{"formula": "CdRbP", "sg": "No. 187", "xc": "r2SCAN+rVV10", "electron band mass [mₑ]": 0.09}
{"formula": "InAl3Se4", "sg": "No. 221", "case": "+1.6% uniaxial strain along [110], other dimensions held", "xc": "r²SCAN", "remark": "without LO-TO splitting", "maximum zone-center phonon frequency (no LO-TO splitting) [cm⁻¹]": 180}
{"formula": "LaAu2Ge", "sg": "P63/mmc", "xc": "r²SCAN", "D(E_F) [per eV per atom]": 0.53}
{"formula": "Ta6Cd3O11", "sg": "No. 164", "xc": "a fit to the RPA's screening (on r2SCAN's bands)", "range-separation parameter μ [Å⁻¹]": 1.38}
{"formula": "AlSc2", "sg": "No. 194", "xc": "rev-vdW-DF2", "μ_spin(Sc) [Bohr magnetons]": 0.00}
{"formula": "Zr2ScN3", "sg": "No. 71", "xc": "r²SCAN", "electric field gradient V_zz at Sc [×10²¹ V/m²]": -0.30, "η_Q(Sc)": 0.08, "Sc quadrupolar coupling magnitude [MHz]": 1.58, "highest-frequency Sc NQR line [MHz]": 0.339, "electric field gradient V_zz at Zr [×10²¹ V/m²]": 0.54, "η_Q(Zr)": 0.46}
{"formula": "Ag5AuZn6", "sg": "Cmmm", "xc": "r²SCAN", "Ag 4d partial density of states at the Fermi level per eV per Ag atom": 0.033, "Au 5d partial density of states at the Fermi level per eV per Au atom": 0.055, "Zn 3d partial density of states at the Fermi level per eV per Zn atom": 0.004}
{"formula": "ScCoGe", "sg": "P4/nmm", "xc": "r²SCAN", "Sc 3d orbital occupancy per atom": 1.9, "barycentre of the filled part of the Sc 3d band referenced to the Fermi energy [eV]": -2.06, "Co 3d orbital occupancy per atom": 7.9, "barycentre of the filled part of the Co 3d band referenced to the Fermi energy [eV]": -2.14, "Ge 4s orbital occupancy per atom": 1.4, "barycentre of the filled part of the Ge 4s band referenced to the Fermi energy [eV]": -9.28}
{"formula": "GdV0.75Ga0.25O3", "sg": "Pnma", "case": "random alloy", "xc": "r2SCAN+U", "site-averaged size of the atomic-sphere spin moment on gadolinium [Bohr magnetons]": 6.84, "site-averaged size of the atomic-sphere spin moment on vanadium [Bohr magnetons]": 1.51}
{"formula": "Pd6GaSe2", "sg": "I4mm", "xc": "r²SCAN", "nearest-neighbour Pd–Se distance [Å]": 2.42, "nearest-neighbour Pd–Ga distance [Å]": 2.71, "d_NN(Pd–Pd) [Å]": 2.74}
{"formula": "Y6GaSe2S3", "sg": "C2/m", "xc": "r²SCAN", "resistivity × MFP, worst axis [×10⁻¹⁶ Ω m²]": 22.3}
{"formula": "La3Rh2PdIn3", "sg": "P-62m", "xc": "r²SCAN", "modulus of rigidity (G) [GPa]": 29.1, "E [GPa]": 78.6, "negative ratio of transverse to axial strain": 0.35, "density [g/cm^3]": 8.43, "B [GPa]": 87.6, "A_U": 0.39}